Simulation summary

When Sn7Ge9 (tin germanide) [P3m1, no. 156] is calculated with GFN1-xTB (tight binding), the volume of the conventional unit cell is 444.6 Å³ and the number of formula units Z is 1.
We ran PET-OMat-S (machine-learned potential) on Ti2CrSi6 (titanium chromium silicide) [C222, no. 21] and found that its unit cell volume (18 atoms) is 240.2 Å³.
When diamond-cubic germanium [Fd-3m, no. 227] is calculated with DFT (LDA), the unit cell volume is 174.7 Å³ and the number of atoms in the cell is 8.
We ran DFT-PBE on FeBr2 (iron(II) bromide) [P-3m1, no. 164] and found that its conventional cell volume is 86.70 Å³ and its number of formula units Z is 1.
When D024 TiPt3 [P63/mmc] is calculated with DFT-PBEsol, the unit cell volume is 237.2 Å³ and the number of atoms in the cell is 16.
We ran DFT-r2SCAN on WRe4N [P3m1] and found that its volume of the unit cell (6 atoms) is 79.56 Å³.
When NaCrMn3O8 (sodium chromium manganese oxide) [P-1, no. 2] is calculated with PET-OMat-S (machine-learned potential), the volume of the unit cell (Z = 1) is 171.8 Å³ and the volume per atom is 13.21 Å³.
We ran DFT-r2SCAN on LiAlSnPbO6 [R3, no. 146] and found that its volume of the conventional unit cell (hexagonal axes) is 332.8 Å³, its number of formula units Z is 3 and its volume per atom is 11.09 Å³.
We ran DFT-r2SCAN on intermetallic Lu2Ni3 [Cmce, no. 64] and found that its unit cell volume is 325.2 Å³ and its number of atoms in the cell is 20.
We ran DFT-r2SCAN on LaNiIn [Pnma] and found that its volume of the unit cell (Z = 4) is 266.6 Å³ and its volume per atom is 22.22 Å³.
We ran DFT-PBEsol on pyrite platinum diphosphide and found that its volume of the conventional unit cell (Z = 4) is 185.3 Å³ and its volume per atom is 15.45 Å³.
When Cr2CuN (chromium copper nitride) [Pmmn, no. 59] is calculated with DFT-PBEsol, the unit cell volume (8 atoms) is 79.22 Å³ and the volume per atom is 9.903 Å³.
We ran PBEsol, at 300 K with vibrations, on the crystal relaxed again in that on zinc-blende AlP [F-43m] and found that its unit cell volume is 164.7 Å³ and its number of atoms in the cell is 8.
We ran r²SCAN+rVV10 on VSbP [Pmma, no. 51] and found that its volume of the conventional unit cell (Z = 6) is 348.8 Å³ and its volume per atom is 19.38 Å³.
We ran DFT-r2SCAN on intermetallic TaCu [P4/nmm, no. 129] and found that its volume of the conventional unit cell is 59.36 Å³ and its number of formula units Z is 2.
When MgCdZn2S4 (magnesium cadmium zinc sulfide) [I-42m, no. 121] is calculated with DFT-r2SCAN, the unit cell volume is 346.9 Å³, the number of atoms in the cell is 16 and the volume per atom is 21.68 Å³.